Calculated properties

Task: estimate the r2SCAN+rVV10 result for BiMo2O7(O3) (space group P21/m).
Answer: unit cell volume 365.6 Å³ and number of atoms in the cell 26

Q: What does r²SCAN give for La31InO32Se8S16 (space group Cmm2)?
A: The unit cell volume is 3594 Å³, the number of atoms in the cell is 176 and the volume per atom is 20.42 Å³.

Q: What does PBEsol+D3(BJ) give for silicon phosphide (SiP) (space group R-3m)?
A: The unit cell volume (hexagonal axes) is 224.6 Å³ and the number of atoms in the cell is 12.

Task: estimate the PET-OMat-S (machine-learned potential) result for IrNiGeSi (space group Pmc21).
Answer: unit cell volume 112.3 Å³ and number of formula units Z 2